First-principles data

Cs2KVI6 (Fm-3m) by r²SCAN → unit cell volume 1819 Å³, number of atoms in the cell 40
GaTeBr (Pmn21) by HSE06+D3 → unit cell volume 184.8 Å³, number of atoms in the cell 6
LiAl(SO4)2 (P-4) by r²SCAN → unit cell volume 175.4 Å³, number of formula units Z 1
MgCd7SSe7 (P3m1) by DFT-LDA → unit cell volume 426.8 Å³, number of atoms in the cell 16
ZrTiTe2 (P-6m2) by r²SCAN+rVV10 → unit cell volume 90.04 Å³, number of formula units Z 1, volume per atom 22.51 Å³
TaNi (P4/nmm) by GGA-PBEsol → unit cell volume 56.29 Å³, number of atoms in the cell 4, volume per atom 14.07 Å³
In2C3N6 (R-3c) by r²SCAN → unit cell volume (hexagonal axes, Z = 6) 930.3 Å³
SnPb3Se2Te2 (C2/m) by r²SCAN → unit cell volume (16 atoms) 503.3 Å³